First-principles data

Within r²SCAN+rVV10, Rb2KAg3As2 (space group #166) is found to have a principal component of the electric field gradient at the rubidium site of 2.58 ×10²¹ V/m², an asymmetry parameter η of the Rb EFG tensor of 0.00, a modulus of the rubidium nuclear quadrupole coupling e²Qq/h of 8.32 MHz, a maximum rubidium nuclear quadrupole resonance (NQR) frequency of 4.16 MHz, a principal component of the electric field gradient at the potassium site of -0.72 ×10²¹ V/m² and an asymmetry parameter η of the K EFG tensor of 0.00.
Ti5Ir6In (space group #65) was studied in r²SCAN, where its principal component of the electric field gradient at the indium site equals -6.09 ×10²¹ V/m², its asymmetry parameter η of the In EFG tensor equals 0.55, its modulus of the indium nuclear quadrupole coupling e²Qq/h equals 114 MHz and its maximum indium nuclear quadrupole resonance (NQR) frequency equals 18.5 MHz.
Within r²SCAN+rVV10, Y2Se2S (space group Immm) is found to have a principal component of the electric field gradient at the yttrium site of 2.19 ×10²¹ V/m², an asymmetry parameter η of the Y EFG tensor of 0.18, a principal component of the electric field gradient at the selenium site of -2.46 ×10²¹ V/m², an asymmetry parameter η of the Se EFG tensor of 0.89, a principal component of the electric field gradient at the sulfur site of -3.15 ×10²¹ V/m² and an asymmetry parameter η of the S EFG tensor of 0.65.
YAg2IO6 (space group #148) was studied in r²SCAN, where its principal component of the electric field gradient at the silver site equals 7.54 ×10²¹ V/m², its asymmetry parameter η of the Ag EFG tensor equals 0.00, its principal component of the electric field gradient at the yttrium site equals 0.42 ×10²¹ V/m², its asymmetry parameter η of the Y EFG tensor equals 0.00, its principal component of the electric field gradient at the iodine site equals -0.70 ×10²¹ V/m² and its asymmetry parameter η of the I EFG tensor equals 0.00.